1. C24H27N3O8SZn [P1]: HSE06 theoretical minimum direct energy gap 3.52 eV, theoretical E_g^SOC 3.50 eV
2. monoclinic Ge5 Pb3 Se2 Te6 [#8], +1% uniaxial strain parallel to [100]: LAK (remark: doubtful) hole eff. mass (directional harmonic avg.) 0.301 m_e